Calculated properties

Within r²SCAN+SOC, beta-molybdenum digermanide in I4/mmm is found to have a volume of the unit cell of 90.24 Å³ and a number of formula units Z of 2.
orthorhombic Cd3(CO3)(SeO3)(OH)2 in Pnma was studied in r²SCAN+rVV10, where its cell volume V equals 702.6 Å³ and its number of formula units Z equals 4.
orthorhombic SnBa3Br2 in Immm was studied in r²SCAN+rVV10, where its cell volume equals 486.5 Å³ and its number of atoms in the cell equals 12.
Within r2SCAN, monoclinic TiZrLa2O4N2 in P21 is found to have a unit-cell volume of 265.0 Å³ and a number of formula units Z of 2.